{"formula": "inverse spinel Zn2SnO4", "sg": "Imma", "case": "Zn antisite on the Sn site, in the growth regime where the defect forms most readily", "xc": "r²SCAN with HSE06 band edges", "remark": "further charges may be stable", "formation energy with Fermi level in mid gap [eV]": 2.25}
{"formula": "ScAsS3", "sg": "Pnma", "case": "N-for-S substitution, 4c site (0.3, 0.25, 0.21), most favorable growth conditions for this defect", "xc": "r²SCAN+rVV10 with HSE06 band edges", "formation energy with Fermi level in mid gap [eV]": 2.59}
{"formula": "Ca2Sb2S5", "sg": "P21/c", "case": "Sb antisite on the S site, 4e position (0.12, 0.19, 0.06), grown under conditions most conducive to this defect", "xc": "r²SCAN+rVV10 with HSE06 band edges", "formation energy with Fermi level in mid gap [eV]": 2.23}
{"formula": "C4H7ClN2Na2O4S", "sg": "Imma", "case": "S vacancy, in equilibrium with the phases into which the crystal would decompose", "xc": "r²SCAN+rVV10 with HSE06 band edges", "formation energy with Fermi level in mid gap [eV]": 1.79}
{"formula": "Ba2YAlSe5", "sg": "P-1", "case": "H interstitial, in the growth regime where the defect forms most readily", "xc": "r²SCAN+rVV10 with HSE06 band edges", "formation energy with Fermi level in mid gap [eV]": 1.44}
{"formula": "CaAl4S7", "sg": "Pmn21", "case": "Mg-for-Al substitution, 4b position, fractional coordinates 0.25, 0.84, 0.73, optimal growth conditions for forming the defect", "xc": "r²SCAN with HSE06 band edges", "formation energy with Fermi level in mid gap [eV]": 0.55}
{"formula": "Ca3In2As4", "sg": "Pnnm", "case": "As antisite on the In site, in the growth regime where the defect forms most readily", "xc": "r²SCAN+rVV10 with HSE06 band edges", "remark": "further charges may be stable", "formation energy with Fermi level in mid gap [eV]": 1.09}
{"formula": "RbGaCr2O8", "sg": "C2/m", "case": "Cr antisite on the Ga site, in equilibrium with the host's decomposition products", "xc": "r²SCAN with HSE06 band edges", "remark": "further charges may be stable", "formation energy with Fermi level in mid gap [eV]": -0.06}
{"formula": "NaSi", "sg": "C2/c", "case": "H interstitial, in the growth regime where the defect forms most readily", "xc": "r²SCAN with HSE06 band edges", "remark": "further charges may be stable", "formation energy with Fermi level in mid gap [eV]": 1.13}
{"formula": "wurtzite AlAs", "sg": "P63mc", "case": "vanadium-for-Al substitution, in the growth regime where the defect forms most readily", "xc": "r²SCAN with HSE06 band edges", "formation energy with Fermi level in mid gap [eV]": 1.29}
{"formula": "Ba2YGaTe5", "sg": "Cmc21", "case": "Si on Ga's site, in the growth that favours it most", "xc": "r²SCAN+rVV10 with HSE06 band edges", "remark": "further charges may be stable", "formation energy with Fermi level in mid gap [eV]": 0.40}
{"formula": "β-HgS", "case": "vacant Hg site, in the growth regime where the defect forms most readily", "xc": "r²SCAN+rVV10 with HSE06 band edges", "formation energy with Fermi level in mid gap [eV]": 1.10}
{"formula": "KZn4P3", "sg": "R-3m", "case": "vacant Zn site, 6c site (0, 0, 0.2), most favorable growth conditions for this defect", "xc": "r²SCAN with HSE06 band edges", "formation energy with Fermi level in mid gap [eV]": 0.19}
{"formula": "MgHgCd2S4", "sg": "I-42m", "case": "Li on Mg's site, in the growth that favours it most", "xc": "r²SCAN+rVV10 with HSE06 band edges", "formation energy with Fermi level in mid gap [eV]": 0.36}
{"formula": "Cd2Sn2SbP3", "sg": "C2", "case": "Sb antisite on the P site, 4c site (0.25, 0.27, 0.74), most favorable growth conditions for this defect", "xc": "r²SCAN+rVV10 with HSE06 band edges", "formation energy with Fermi level in mid gap [eV]": 0.09}
{"formula": "W7MoSe16", "sg": "P-6m2", "case": "interstitial Se, in the growth that favours it most", "xc": "r²SCAN+rVV10 with HSE06 band edges", "remark": "further charges may be stable", "formation energy with Fermi level in mid gap [eV]": 3.77}
{"formula": "In7GaO12", "sg": "C2/c", "case": "Ga antisite on the In site, 4a site, fractional coordinates 0, 0, 0, growth limit where the defect forms most readily", "xc": "r²SCAN with HSE06 band edges", "formation energy with Fermi level in mid gap [eV]": 0.38}
{"formula": "Ca2Hf7O16", "sg": "R-3", "case": "native Ca interstitial, in the growth regime where the defect forms most readily", "xc": "r²SCAN with HSE06 band edges", "formation energy with Fermi level in mid gap [eV]": 1.97}
{"formula": "AgHg2GaS4", "sg": "I-42m", "case": "Sr-for-Ag substitution, in the growth regime where the defect forms most readily", "xc": "r²SCAN with HSE06 band edges", "formation energy with Fermi level in mid gap [eV]": 0.55}
{"formula": "LiGaSi2O6", "sg": "C2/c", "case": "Ga antisite on the Li site, in the growth regime where the defect forms most readily", "xc": "r²SCAN with HSE06 band edges", "remark": "further charges may be stable; The perfect crystal gains by a distortion that a defect or a carrier set off in another calculation, so it is probably unstable at 0 K, and these numbers are for the undistorted form", "formation energy with Fermi level in mid gap [eV]": 1.02}
{"formula": "Y3CuSiS7", "sg": "P63", "case": "Y on Cu's site, in the growth that favours it most", "xc": "r²SCAN with HSE06 band edges", "remark": "further charges may be stable", "formation energy with Fermi level in mid gap [eV]": 1.93}
{"formula": "ScAlN2", "sg": "Pmc21", "case": "Mg on Al's site, in the growth that favours it most", "xc": "r²SCAN with HSE06 band edges", "formation energy with Fermi level in mid gap [eV]": 0.15}
{"formula": "MgCd4Te5", "sg": "I-4m2", "case": "vacant Mg site, in the growth regime where the defect forms most readily", "xc": "r²SCAN+rVV10 with HSE06 band edges", "remark": "further charges may be stable", "formation energy with Fermi level in mid gap [eV]": 1.30}
{"formula": "CaSiN2", "sg": "Pbca", "case": "N vacancy, site 8c at 0.2 0.57 0.41, in the growth that favours it most", "xc": "r²SCAN with HSE06 band edges", "remark": "further charges may be stable", "formation energy with Fermi level in mid gap [eV]": 1.81}